Pt3Ni [P-6m2] was studied in DFT (r2SCAN), where its cohesive energy including spin-orbit coupling equals 5.00 eV per atom.